Computed values

Si2S3 [Pnma] / PBEsol, with the gap widened to HSE06's / ion-clamped dielectric constant (E_g increased to the HSE06 value): 7.3 / ε_static (E_g widened to the HSE06 value): 11.1
terbium bismuth selenide TbBiSe3 [R3m] / PBEsol, with the gap widened to HSE06's (remark: 4f levels left out) / ion-clamped dielectric constant (E_g increased to the HSE06 value): 9.5 / ε_static (E_g widened to the HSE06 value): 28.5